Calculated properties

crystal & symmetry & method & energy above the convex hull [meV/atom] & cohesive energy E_c [eV per atom] & DOS at the Fermi level [per eV per atom] & Sommerfeld parameter γ from the bare DOS at E_F [mJ/(mol K²)] & ρ [g/cm^3] \\
\hline
Ba2GeSi3 & Fmmm & DFT-r2SCAN & 81 & 4.08 & 0.51 & 7.20 & 4.54 \\
Ni9CrGe2 & P4/mmm & DFT-r2SCAN & 18 & 4.57 & 0.64 & 18.2 & 9.14 \\